First-principles data

[r2SCAN and r2SCAN+rVV10] rhombohedral SbI₃ in R3̄, No. 148: ω_LO,max = 180 1/cm